DFT-PBE run on SnHgMn₂ [Pmmm, #47] (remark: not the ground state) finished: net moment per formula unit = 6.91 μB
DFT (LDA) run on NiGeF₄ [Pmn2₁, #31] (remark: other calculations of this phase find no net moment) finished: magnetic moment = 2.00 μB/formula unit
r2SCANh run on Ag16Al15ReSe24S8 [P1] finished: net moment = 0.00 μB/formula unit
PBE+U run on Sc₂Gd₂SrO₇ [I4/mmm, #139] (remark: another spin order may be lower) finished: total spin moment = 14.00 μB/formula unit
DFT-r2SCAN run on Sr2CdZn3 [Cm] finished: net moment per formula unit = 0.00 μB
DFT-r2SCAN run on Pb₃In₃Au₄ [P3m1, #156] finished: total magnetic moment per formula unit = 0.00 μB
r2SCAN+rVV10 run on Cu₉K [P3̄1m, #162] finished: magnetic moment = 0.00 μB/formula unit
r2SCAN+D4 run on Bi₂Sc₃Br₂ [R3̄m, #166] finished: total magnetic moment = 0.00 μB/formula unit
MS2 run on cerium monosilicide [Pnma, #62] (remark: in its own antiferromagnetic order) finished: magnetic moment = 0.00 μB per formula unit
DFT-r2SCAN run on IrY₆Ge₂ [P6̄2m, #189] finished: net moment per formula unit = 1.55 μB
DFT-PBE run on Os₂LaSi₂ [I4/mmm, #139] finished: net moment per formula unit = 0.00 μB
DFT-r2SCAN run on Zn₃Fe₃Ru₂OsTa₃ [Imm2, #44] (remark: another spin order may be lower) finished: magnetic moment = 2.72 μB/formula unit